{"formula": "orthorhombic PbGeSSe", "sg": "Pmm2, No. 25", "xc": "PET-OMat-S (machine-learned potential)", "volume of the conventional unit cell (Z = 1) [Å³]": 107.0}
{"formula": "hcp Sc", "sg": "P63/mmc, No. 194", "xc": "rev-vdW-DF2", "volume of the conventional unit cell [Å³]": 47.78, "number of atoms in the cell": 2}
{"formula": "zircon-type YbPO4", "xc": "r2SCAN", "volume of the conventional unit cell [Å³]": 278.6, "number of atoms in the cell": 24, "volume per atom [Å³]": 11.61}
{"formula": "MgCdHg2Se4", "sg": "Pm", "xc": "PBEsol", "volume of the conventional unit cell (8 atoms) [Å³]": 223.8}
{"formula": "orthorhombic MoTa3", "sg": "Imma, No. 74", "xc": "r2SCAN", "volume of the conventional unit cell (Z = 4) [Å³]": 277.7}
{"formula": "orthorhombic ordered Hf0.5Ti0.5Ge", "sg": "Amm2, No. 38", "xc": "PET-MAD-S 1.6 (machine-learned potential)", "volume of the conventional unit cell (8 atoms) [Å³]": 137.0}
{"formula": "Cs3Ta2NbO9", "sg": "Cmmm", "xc": "r²SCANh", "volume of the conventional unit cell [Å³]": 414.1, "number of atoms in the cell": 30}
{"formula": "GeO", "sg": "Imm2", "xc": "r²SCAN+rVV10", "volume of the conventional unit cell [Å³]": 158.6, "number of formula units Z": 4}
{"formula": "rhombohedral Al5P2As3", "sg": "R3m, No. 160", "xc": "r2SCAN", "volume of the conventional unit cell (hexagonal axes) [Å³]": 657.7, "number of formula units Z": 3, "volume per atom [Å³]": 21.92}
{"formula": "orthorhombic CuCo", "sg": "Cmmm, No. 65", "xc": "EAM (force field)", "volume of the conventional unit cell [Å³]": 46.78, "number of atoms in the cell": 4}
{"formula": "monoclinic IrRu2O7", "sg": "P21/c, No. 14", "xc": "r²SCAN+rVV10", "volume of the conventional unit cell [Å³]": 436.8, "number of formula units Z": 4, "volume per atom [Å³]": 10.92}
{"formula": "tetragonal PbLi2GeS4", "sg": "I-42m, No. 121", "xc": "PBE0", "volume of the conventional unit cell (Z = 2) [Å³]": 333.2}